* Sr2OBr2 (No. 72): HSE06 calculated min. direct gap 4.80 eV, calculated SOC-corrected band gap 4.78 eV
* kesterite-type Cu2ZnSiTe4: HSE06 calculated min. direct gap 1.47 eV, calculated SOC-corrected band gap 1.04 eV [experiment: Cu2ZnSiTe4 (stannite, I-42m): band gap = 1.47 eV (300 K, direct); Cu2ZnSiTe4 (tetragonal, I-42m): band gap = 1.47 eV]
* Zr3TiO8 (No. 121): GW (G0W0@r²SCAN) calculated min. direct gap 5.57 eV, quasi-particle pole strength at the valence band top 0.76, Z_CBM 0.75, calculated SOC-corrected band gap 5.52 eV, calculated direct band gap with SOC 5.57 eV
* RbUO3 (Pm-3m): HSE06 calculated min. direct gap 3.76 eV
* Sr3BN3 (P4/mmm): GW (G0W0@r²SCAN) calculated min. direct gap 1.60 eV, quasi-particle pole strength at the valence band top 0.73, Z_CBM 0.81, calculated SOC-corrected band gap 1.56 eV, calculated direct band gap with SOC 1.58 eV
* Cr2SnPoO8 (Cmmm): HSE06 calculated min. direct gap 0.27 eV
* cesium hexafluororhenate(IV) (No. 225): HSE06 calculated min. direct gap 4.17 eV
* YSGG (No. 230): r2SCAN calculated min. direct gap 4.38 eV